First-principles data

We ran r2SCAN with HSE06 band edges on the point defect Na_Ba in orthorhombic BaCO3 (Pnma) (remark: further charges may be stable) and found that its unpaired-electron count n_unp at a net charge of 0 is 1 and its unpaired-electron count n_unp at a net charge of -1 is 0.00.
We ran r2SCAN meta-GGA on InCu2Ba2 (Cmmm) and found that its modulus of elasticity in shear is 16.0 GPa, its E is 40.5 GPa, its Poisson ratio is 0.26, its density is 5.76 g/cm3, its bulk modulus −V(∂P/∂V) is 27.1 GPa and its elastic anisotropy (universal index) is 1.5.
We ran r2SCAN meta-GGA on Ru2Co2Ni (P2/m) (-1% biaxial strain in the (001) plane) and found that its lowest zone-center optical phonon frequency (negative if imaginary) is 83.48 1/cm.
When La6SbAs3Se2 (C2/m) is calculated with r2SCAN+rVV10, the ε″ (interband, 3 eV) is 7.0 and the ε″ (interband, 5 eV) is 7.7.
We ran vdW-DF2 on SnNi2Cu (P4/mmm) and found that its DOS within ~0.4 eV of EF is 0.587 states/eV per atom.
We ran r2SCAN meta-GGA on the (101) face of Fe2YB2 (I4/mmm) (top layer B, then Fe) and found that its sphere-integrated magnetic moment of the topmost iron atoms is 1.94 μ_B.
We ran r2SCAN meta-GGA on SnAu (Fddd) (remark: elastically unstable) and found that its density is 11.7 g/cm3. Experiment gives SnAu (δ, NiAs type, P63/mmc) a density of 11.74 g/cm³.
When BeAg2SnTe4 (I-42m) is calculated with HSE06 hybrid DFT, the mean atomic volume is 30.3 Å³ per atom.